First-principles data

[DFT-r2SCAN] TaV3C2As2 [P3m1]: energy above hull (E_hull) = 35 meV/atom, cohesion energy = 5.99 eV atom⁻¹, DOS(E_F) = 0.49 per eV per atom, unenhanced Sommerfeld coefficient γ = 9.20 mJ/(mol K²), ρ = 8.49 g/cm3, SOC-corrected formation energy = -0.617 eV atom⁻¹